Calculated properties

| Formula | Space group | Theory | Result |
|---|---|---|---|
| rhombohedral Sn2STe | R-3m | PET-OMAD-S (machine-learned potential) | conventional cell volume (hexagonal axes) 648.9 Å³; number of formula units Z 6; volume per atom 27.04 Å³ |
| tetragonal AgPd5Te | P4/mmm | PET-OMat-S (machine-learned potential) | conventional cell volume (Z = 1) 123.0 Å³ |
| tetragonal Hg5S2Te3 | I-4m2 | Stillinger-Weber (force field) | conventional cell volume 599.6 Å³; number of formula units Z 2 |
| orthorhombic Ga2AgMgBa | F222 | r²SCAN | conventional cell volume (Z = 12) 1459 Å³ |
| monoclinic Pd4LaRa3 | P21/m | r²SCAN | conventional cell volume 498.1 Å³; number of formula units Z 2 |
| orthorhombic Al2Ga2Zn4CaLi | C222 | WC | conventional cell volume (20 atoms) 362.3 Å³ |
| cubic InPtPdTi | F-43m | LDA | conventional cell volume (Z = 4) 253.9 Å³ |
| tetragonal CrKSe | P4/nmm | r²SCAN | conventional cell volume (Z = 2) 148.4 Å³; volume per atom 24.74 Å³ |
| orthorhombic ZrHfSi2O8 | C222 | PBE | conventional cell volume 278.9 Å³; number of formula units Z 2; volume per atom 11.62 Å³ |
| Ni5Cu | P-6m2 | MEAM (force field) | conventional cell volume 66.44 Å³; number of formula units Z 1 |
| ζ-Fe2N-type CV2 | - | r²SCAN | conventional cell volume 129.9 Å³; number of atoms in the cell 12; volume per atom 10.82 Å³ |
| trigonal dihafnium nitride (Hf2N) | P-3m1 | HSE06 | conventional cell volume (Z = 1) 46.70 Å³ |
| rhombohedral Al2Cu15Y2 | R-3m | r²SCAN | conventional cell volume (hexagonal axes, 57 atoms) 781.5 Å³ |
| monoclinic BaHOAt | C2/m | PBEsol | conventional cell volume (Z = 4) 443.3 Å³ |
| tetragonal La2Ge2Bi | P4/mbm | r²SCAN | conventional cell volume (Z = 2) 275.0 Å³; volume per atom 27.50 Å³ |
| cubic AgY | Pm-3m | PET-OMAD-S (machine-learned potential) | conventional cell volume 45.92 Å³; number of atoms in the cell 2; volume per atom 22.96 Å³ |
| monoclinic TaBiSe4 | C2/c | PBE | conventional cell volume (24 atoms) 786.7 Å³ |
| trigonal Ti3SiO8 | P3m1 | HSE06 | conventional cell volume (Z = 1) 264.6 Å³ |
| orthorhombic SiGeO4 | Cmmm | optB88-vdW | conventional cell volume 105.4 Å³; number of atoms in the cell 12 |
| Cd7S2Se3Te2 | R3m | PET-OMAD-S (machine-learned potential) | conventional cell volume (hexagonal axes) 1208 Å³; number of formula units Z 3 |
| monoclinic MoGeBi | C2/m | r2SCAN+rVV10 | conventional cell volume (Z = 52) 3346 Å³ |
| monoclinic La2TeO5 | P21/c | r²SCAN | conventional cell volume 513.0 Å³; number of formula units Z 4 |
| Na3AuSe2 | R-3c | r2SCAN+rVV10 | conventional cell volume (hexagonal axes, 36 atoms) 908.3 Å³ |
| rhombohedral Zn3Cd2STe4 | R3m | r2SCAN+rVV10+SOC | conventional cell volume (hexagonal axes) 862.6 Å³; number of formula units Z 3 |